Calculated properties

La4IrPd (#11) by r2SCAN meta-GGA -> interband ε2 (0.5 eV) 89, interband ε2 (0.75 eV) 56, interband ε2 (1 eV) 39, interband ε2 (1.25 eV) 31, interband ε2 (1.5 eV) 24, interband ε2 (2 eV) 13
black P (#64), Ge on a lattice site by HSE06 hybrid DFT -> transition level above valence band (0/-1) 0.02 eV
BaCaGe2O6 (#225) by GGA-PBEsol -> lowest optical phonon at the zone centre (negative if imaginary) -164.1 cm⁻¹
GaBr2F (#52) by r²SCAN+rVV10 shifted to the HSE06 gap -> refractive index at 589 nm (along a) 1.80, refractive index at 589 nm (along b) 1.71, refractive index at 589 nm (along c) 1.66
LiZn2GaSe4 (I-42m) by HSE06 hybrid DFT -> calculated band gap 2.75 eV
MgCdSSe (#156), -1.5% (0001) biaxial strain, out-of-plane dimension fixed by r2SCAN meta-GGA -> mean distance to the nearest neighbour 2.504 Å, shortest distance from Se to its first shell of neighbours 2.555 Å, longest distance from Se to its first shell of neighbours 2.599 Å
Ti2CSb (R-3m), (0001) surface by PET-MAD, on structures that it relaxed and DFT didn't (remark: on (0001), next to Sb and Ti) -> energy of H2's fragments side by side by a learned potential, which relaxed the structures -1.02 eV
SiC, interstitial W diffusion, 4H, q = 0 by r2SCAN meta-GGA (remark: this method missed its lab check) -> migration barrier (within the (0 0 1) plane) 2.94 eV
B2PN (#38) by DFT-LDA (remark: doubtful: the cell and its end members may not have kept one structure) -> energy of mixing from BN and BP in the Fmm2 structure 383.7 meV/atom
LaGa2Al3 (#12) by r2SCAN meta-GGA -> elastic constant (C44) 30.9 GPa, elastic constant (C55) 31.5 GPa, elastic constant (C66) 30.8 GPa, elastic constant (C15) -12.3 GPa, elastic constant (C25) 14.6 GPa, elastic constant (C35) 21.2 GPa
ordered PtTe1.5S0.5 (#12) by r²SCAN+rVV10 -> calculated band gap 0.00 eV
Nb4AsP3 (Cm) by r2SCAN meta-GGA -> formation energy -1.03 eV per atom
SmCH (#12) by r2SCAN meta-GGA -> states at the Fermi level 0.21 per eV per atom
Fe4Ti2O9 (Cc) by r²SCAN+U -> largest atomic moment 3.91 μB, magnetisation 0.00 T, lead of parallel spins over the best other order -71 meV per magnetic atom
Pt3AgZn4 (#47) by r2SCAN meta-GGA -> colour CIELAB (L*) 82, colour CIELAB (a*) 1, colour CIELAB (b*) 9, colour CIELAB (C*) 9
Fm-3m CrN(100) on top of C2/m Al2O3(100) by r²SCAN+rVV10 -> work of separation 2.55 J/m², shortest distance across 2.00 Å, interface dipole 0.38 eV
Zr2AuAg (#65) by HSE06 hybrid DFT (remark: doubtful: it relaxed to a cell whose proportions differ from the given one's by over 8%) -> lowest optical phonon at the zone centre (negative if imaginary) 80.10 cm⁻¹
Mg8SbTe6I (#31) by the study of doping limits (r²SCAN+rVV10, against HSE06's band edges) -> p-type doping limit above the valence-band top 1.23 eV, n-type doping limit below the conduction-band bottom 1.05 eV, lower doping limit 1.05 eV
BaSrMgAsP (#36) by r²SCAN and r²SCAN+rVV10 (remark: signs depend on the cell's orientation) -> ions' part of the Pockels coefficient (r33) 1.80 pm/V, ions' part of the Pockels coefficient (r42) -1.52 pm/V, ions' part of the Pockels coefficient (r23) -1.42 pm/V, ions' part of the Pockels coefficient (r13) -1.31 pm/V, ions' part of the Pockels coefficient (r51) -0.64 pm/V
BaLa3Se4 (#194) by r²SCAN+rVV10 -> volume 29.8 Å³ per atom
Fm-3m BaF2(110)/Fd-3m Ca2Ta2O7(110) heterojunction by r²SCAN+rVV10 with HSE06 band edges -> valence offset (film less substrate) -3.13 eV, conduction offset (film less substrate) 1.99 eV
Cs2PbCuCl5 (#36) by r²SCAN+rVV10 -> electrons per atom (filled shells, Cs 5p) 6.0, band centre from the valence band top (filled shells, Cs 5p) -8.20 eV, electrons per atom (filled shells, Pb 6s) 1.9, band centre from the valence band top (filled shells, Pb 6s) -7.67 eV, electrons per atom (filled shells, Pb 6p) 1.3, electrons per atom (filled shells, Cu 3d) 9.8
CaFe2O4-type SrY2O4 by r2SCAN meta-GGA -> thermal pressure at 300 K (a) 3.6 MPa/K, thermal pressure at 300 K (b) 4.0 MPa/K, thermal pressure at 300 K (c) 3.3 MPa/K
Bi2SeS2 (#71), (010)-oriented surface, Bi2SeS2 termination above Bi2SeS2 by r²SCAN+rVV10 -> calculated gap at face 1.05 eV
CaPdO3 (P6322) by r2SCAN meta-GGA -> elastic constant (C11) 140 GPa, elastic constant (C12) 75.8 GPa, elastic constant (C13) 68.9 GPa, elastic constant (C33) 312 GPa, elastic constant (C44) 50.9 GPa
SrLaAuIn (#216) by PET-MAD-S 1.6 (machine-learned potential) -> shear modulus (Hill average) 18.61 GPa, Young's modulus (Hill average) 49.72 GPa, elastic constant C11 67.50 GPa, elastic constant C12 41.90 GPa, elastic constant C44 23.92 GPa, Poisson's ratio (Hill average) 0.336
hexagonal CdTe, interstitial H atom, optimal growth conditions for forming the defect by r²SCAN+rVV10 with HSE06 band edges -> formation energy with Fermi level at valence band top (charge +1) 1.11 eV, formation energy with Fermi level at valence band top (charge -1) 3.26 eV
Pd6CuAl2 (#136) by r2SCAN meta-GGA -> electrons per atom (filled shells, Pd 4d) 9.4, band centre from the Fermi level (filled shells, Pd 4d) -3.01 eV, electrons per atom (filled shells, Cu 3d) 9.7, band centre from the Fermi level (filled shells, Cu 3d) -2.46 eV, electrons per atom (filled shells, Al 3p) 2.0, band centre from the Fermi level (filled shells, Al 3p) -3.89 eV
Ca2Au2In (#127) by r2SCAN meta-GGA (remark: metallic, and in good metals electrons carry most of the heat) -> bulk over shear modulus 2.88, longitudinal sound speed 3.21 km/s, transverse sound speed 1.56 km/s, mean sound speed 1.76 km/s, Debye temperature 180 K, minimum lattice thermal conductivity 0.42 W/(m K)
NiV2O6 (C2/c), (110) surface, ending in O (out of VO2) over VO (out of VO2) and O, from the bulk band edges by HSE06 hybrid DFT -> surface ionization energy 9.52 eV
InGaF6 (R-3), electrons by HSE06 + spin-orbit coupling -> Seebeck coefficient at 300 K (doping 1e+18 per cm³) -406 μV/K, Seebeck coefficient at 300 K (doping 1e+19 per cm³) -215 μV/K, Seebeck coefficient at 300 K (doping 1e+20 per cm³) -69 μV/K
Tm2In3 (#43) by r2SCAN meta-GGA -> volume 25.1 Å³ per atom